Q: What does DFT-r2SCAN give for CoRuGa₂ in P4/mmm?
A: The Ga 4p orbital occupancy per atom is 2.2 and the E_F-referenced center of mass of the occupied Ga 4p partial DOS is -4.30 eV.

Task: estimate the DFT-r2SCAN result for Ba₂Pd₃Sn₄Ge in P4̄m2.
Answer: resistivity–mean free path product along the worst axis 71.8 ×10⁻¹⁶ Ω m²

In the lab, unstrained Zn2SiO4 (willemite) shows a refractive index of 1.691 (natural mineral).
Task: estimate the DFT-PBEsol result for Zn2SiO4-III in Pnma (-1% biaxial strain in the (010) plane).
Answer: minimum optical phonon frequency ω_min at the Γ point (imaginary modes negative) 65.38 cm⁻¹, average high-frequency dielectric constant 3.255 and orientationally averaged refractive index in the long-wavelength limit 1.804

Task: estimate the DFT (LDA) result for YAuAl₂ in Cmcm (remark: doubtful: it includes the strain energy of another functional's geometry).
Answer: ΔH_f -0.74 eV atom⁻¹